Computed values

monoclinic MgCrP4O12 (C2/c, No. 15) by r²SCAN+U -> elastic tensor component C11 83.3 GPa, elastic tensor component C12 39.8 GPa, elastic tensor component C13 44.5 GPa, elastic tensor component C22 149 GPa, elastic tensor component C23 61.5 GPa, elastic tensor component C33 108 GPa
NH4ZrF5·H2O (P21/c) by r²SCAN+rVV10 -> elastic tensor component C11 109 GPa, elastic tensor component C12 24.1 GPa, elastic tensor component C13 25.7 GPa, elastic tensor component C22 67.5 GPa, elastic tensor component C23 28.8 GPa, elastic tensor component C33 34.7 GPa
triclinic C12H12Cl4CuN2 (P-1, No. 2) by r²SCAN+rVV10 -> elastic tensor component C24 27.7 GPa, elastic tensor component C25 0.7 GPa, elastic tensor component C26 -9.3 GPa, elastic tensor component C34 0.9 GPa, elastic tensor component C35 5.1 GPa, elastic tensor component C36 -3.9 GPa
orthorhombic Nd2Co2Al (Immm, No. 71) by r2SCAN -> elastic tensor component C44 22.3 GPa, elastic tensor component C55 15.8 GPa, elastic tensor component C66 32.2 GPa
C6H10N4O8S2Zn (P-1) by r²SCAN+rVV10 -> elastic tensor component C24 1.9 GPa, elastic tensor component C25 1.3 GPa, elastic tensor component C26 7.7 GPa, elastic tensor component C34 13.1 GPa, elastic tensor component C35 1.4 GPa, elastic tensor component C36 -1.1 GPa
Y6SbP2S3 (C2/m) by r2SCAN -> elastic tensor component C44 84.1 GPa, elastic tensor component C55 47.3 GPa, elastic tensor component C66 45.0 GPa, elastic tensor component C15 17.4 GPa, elastic tensor component C25 -9.0 GPa, elastic tensor component C35 -6.5 GPa
triclinic C22H24N6O12Zn2 (P-1, No. 2) by r²SCAN+rVV10 -> elastic tensor component C11 22.6 GPa, elastic tensor component C12 21.7 GPa, elastic tensor component C13 15.0 GPa, elastic tensor component C22 75.8 GPa, elastic tensor component C23 31.8 GPa, elastic tensor component C33 36.7 GPa
C10H12N2O6SZn (C2/c) by r²SCAN+rVV10 -> elastic tensor component C11 36.7 GPa, elastic tensor component C12 6.4 GPa, elastic tensor component C13 11.5 GPa, elastic tensor component C22 63.8 GPa, elastic tensor component C23 17.4 GPa, elastic tensor component C33 46.7 GPa